Calculated properties

crystal & symmetry & theory & remark & result \\
\hline
Ni$_{2}$PtSn$_{4}$ & No. 166 & DFT-r2SCAN & - & conventional cell volume (hexagonal axes, Z = 3) 401.3 Å³ \\
ScGe$_{2}$InTe$_{5}$ & No. 156 & vdW-DF-cx & - & conventional cell volume (9 atoms) 261.5 Å³ \\
h-tungsten(VI) oxide & No. 191 & DFT-HSE06 & - & conventional cell volume (12 atoms) 177.2 Å³ \\
BeZn$_{3}$S$_{4}$ & No. 121 & MACE-MPA-0 (machine-learned potential) & - & conventional cell volume 297.9 Å³; number of formula units Z 2 \\
SrLu$_{2}$F$_{8}$ & No. 12 & DFT-HSE06 & - & conventional cell volume (22 atoms) 286.8 Å³ \\
Al$_{4}$Te$_{3}$S$_{3}$ & No. 8 & MACE-MPA-0 (machine-learned potential) & - & conventional cell volume 574.5 Å³; number of formula units Z 2 \\
RuNi & P4/mmm & r2SCAN+rVV10 & - & conventional cell volume (Z = 1) 23.96 Å³ \\
TiBiScRuO$_{6}$ & No. 146 & DFT-PBEsol & - & conventional cell volume (hexagonal axes, 30 atoms) 359.9 Å³ \\
Li$_{4}$MnCu$_{4}$P & No. 85 & DFT-r2SCAN & - & conventional cell volume (Z = 2) 257.2 Å³ \\
HgZnO2 & R3m & PET-OMat-S (machine-learned potential) & - & conventional cell volume (hexagonal axes) 180.5 Å³; number of formula units Z 3; volume per atom 15.04 Å³ \\
Sr$_{2}$CaWO$_{6}$ & No. 14 & r2SCAN+rVV10 & - & conventional cell volume (20 atoms) 274.4 Å³ \\
RbSm(CO$_{3}$)$_{2}$ & No. 15 & r2SCAN+rVV10 & - & conventional cell volume (40 atoms) 552.0 Å³ \\
LiLu$_{2}$Te$_{4}$ & No. 166 & r2SCAN+rVV10 & - & conventional cell volume (hexagonal axes, Z = 3) 635.5 Å³ \\
Tl$_{2}$LiAgI$_{2}$Cl$_{2}$ & No. 25 & DFT-r2SCAN & - & conventional cell volume 256.2 Å³; number of formula units Z 1 \\
Mg$_{2}$PdSi$_{2}$ & No. 127 & PET-OMAD-S (machine-learned potential) & - & conventional cell volume (Z = 2) 165.0 Å³ \\
Mg2PtPd3 & Cmmm & DFT-PBEsol & - & conventional cell volume (12 atoms) 182.1 Å³ \\
BaSiB$_{2}$O$_{6}$ & No. 4 & DFT-r2SCAN & - & conventional cell volume (Z = 2) 208.0 Å³ \\
Ga(NH$_{3}$)F$_{3}$ & No. 39 & r2SCAN+rVV10 & - & conventional cell volume (32 atoms) 281.3 Å³ \\
VZr$_{2}$NbO$_{8}$ & No. 35 & DFT-PBEsol & - & conventional cell volume 282.8 Å³; number of formula units Z 2 \\
Hf$_{3}$Nb$_{2}$O$_{10}$ & No. 166 & DFT-PBEsol & - & conventional cell volume (hexagonal axes, Z = 3) 467.0 Å³ \\
Ti$_{2}$NbCo$_{4}$Al$_{5}$ & No. 6 & DFT-PBEsol & - & conventional cell volume (12 atoms) 160.6 Å³; volume per atom 13.39 Å³ \\
Na4Au2I5Cl & C2/m & DFT-HSE06 & - & conventional cell volume 750.6 Å³; number of atoms in the cell 24; volume per atom 31.28 Å³ \\
Co$_{2}$NiIr$_{2}$Al$_{5}$ & No. 8 & MACE-MPA-0 (machine-learned potential) & - & conventional cell volume (Z = 2) 253.7 Å³ \\
TiCoNiAl & Pmmm & DFT-r2SCAN & - & conventional cell volume 49.17 Å³; number of atoms in the cell 4 \\
K4HgBi2 & R-3m & r2SCAN+rVV10 & - & conventional cell volume (hexagonal axes) 952.4 Å³; number of atoms in the cell 21 \\
Mg3Pt4In8 & Pm-3m & r2SCAN+rVV10 & - & conventional cell volume (Z = 1) 288.0 Å³ \\
Y3PSb2 & P-3m1 & PET-OMAD-S (machine-learned potential) & - & conventional cell volume (6 atoms) 157.2 Å³ \\
CsCl-type LaHg & Pm-3m & DFT-PBEsol & - & conventional cell volume 56.56 Å³; number of formula units Z 1 \\
AlLa$_{2}$ & No. 15 & SevenNet-l3i5 (machine-learned potential) & doubtful: it relaxed to a cell whose proportions differ from the given one's by over 8% & conventional cell volume (Z = 4) 352.6 Å³ \\
antifluorite potassium selenide & - & DFT (LDA) & - & conventional cell volume 417.7 Å³; number of formula units Z 4 \\
CdAl2SnO6 & P-3m1 & MACE-MPA-0+D3(BJ) (machine-learned potential) & - & conventional cell volume (Z = 1) 116.5 Å³ \\
Mn$_{2}$(CO$_{3}$)(SeO$_{3}$) & No. 7 & r2SCAN+U & - & conventional cell volume (Z = 2) 231.2 Å³ \\